We ran r2SCAN meta-GGA on orthorhombic Zr₂C (Pnma, No. 62) and found that its energy above the convex hull is 54 meV atom⁻¹, its cohesive energy per atom is 7.02 eV atom⁻¹, its density of states at the Fermi level is 0.68 per eV per atom, its band-structure Sommerfeld coefficient γ_band is 4.83 mJ/(mol K²) and its calculated density is 6.21 g/cm^3.

When MnNi14Ir (Amm2) is calculated with r2SCAN meta-GGA, the energy above the convex hull is 40 meV atom⁻¹, the cohesive energy per atom is 4.74 eV atom⁻¹, the density of states at the Fermi level is 1.07 per eV per atom, the band-structure Sommerfeld coefficient γ_band is 40.2 mJ/(mol K²), the calculated density is 10.08 g/cm^3 and the formation energy E_f calculated with spin–orbit coupling (SOC) is -0.020 eV atom⁻¹.

We ran r2SCAN meta-GGA on rhombohedral LaPdGa₂ (R3̄m, No. 166) and found that its energy above the convex hull is 59 meV atom⁻¹, its cohesive energy per atom is 4.22 eV atom⁻¹, its density of states at the Fermi level is 0.46 per eV per atom, its band-structure Sommerfeld coefficient γ_band is 4.36 mJ/(mol K²) and its calculated density is 7.45 g/cm^3.

When tetragonal U₃Al₂Si₃ (I4cm, No. 108) is calculated with r2SCAN meta-GGA, the energy above the convex hull is 7 meV atom⁻¹, the cohesive energy per atom is 5.07 eV atom⁻¹, the density of states at the Fermi level is 0.62 per eV per atom, the band-structure Sommerfeld coefficient γ_band is 11.76 mJ/(mol K²), the calculated density is 8.54 g/cm^3 and the formation energy E_f calculated with spin–orbit coupling (SOC) is -0.386 eV atom⁻¹.

We ran r2SCAN meta-GGA on tetragonal Sc₃HfZn₂ (P4/mmm, No. 123) and found that its energy above the convex hull is 44 meV atom⁻¹, its cohesive energy per atom is 3.80 eV atom⁻¹, its density of states at the Fermi level is 0.86 per eV per atom, its band-structure Sommerfeld coefficient γ_band is 12.18 mJ/(mol K²), its calculated density is 6.11 g/cm^3 and its formation energy E_f calculated with spin–orbit coupling (SOC) is -0.241 eV atom⁻¹.

When cubic Ca₂Rh₆B (Fm3̄m, No. 225) is calculated with r2SCAN meta-GGA, the energy above the convex hull is 87 meV atom⁻¹, the cohesive energy per atom is 5.14 eV atom⁻¹, the density of states at the Fermi level is 0.64 per eV per atom, the band-structure Sommerfeld coefficient γ_band is 13.59 mJ/(mol K²) and the calculated density is 8.73 g/cm^3.

We ran r²SCAN+rVV10 on monoclinic Y₅SbSe₅ (C2/m, No. 12) and found that its energy above the convex hull is 26 meV atom⁻¹, its cohesive energy per atom is 5.46 eV atom⁻¹, its density of states at the Fermi level is 0.30 per eV per atom, its band-structure Sommerfeld coefficient γ_band is 7.7 mJ/(mol K²), its calculated density is 5.42 g/cm^3 and its formation energy E_f calculated with spin–orbit coupling (SOC) is -2.005 eV atom⁻¹.

When Co2HfTe3 (P21/m) is calculated with r²SCAN+rVV10, the energy above the convex hull is 110 meV atom⁻¹, the cohesive energy per atom is 4.46 eV atom⁻¹, the density of states at the Fermi level is 0.34 per eV per atom, the band-structure Sommerfeld coefficient γ_band is 4.80 mJ/(mol K²), the calculated density is 7.69 g/cm^3 and the formation energy E_f calculated with spin–orbit coupling (SOC) is -0.423 eV atom⁻¹.